DFT results

cubic Ti$_4$ON$_3$ (Pm$\bar{3}$m, no. 221) | r2SCAN meta-GGA | mean coefficient of linear thermal expansion at 100 K: 3.0 10⁻⁶/K | mean coefficient of linear thermal expansion at 200 K: 6.3 10⁻⁶/K | mean coefficient of linear thermal expansion at 300 K: 8.0 10⁻⁶/K | mean coefficient of linear thermal expansion at 400 K: 8.9 10⁻⁶/K | mean coefficient of linear thermal expansion at 500 K: 9.4 10⁻⁶/K | mean coefficient of linear thermal expansion at 700 K: 10.0 10⁻⁶/K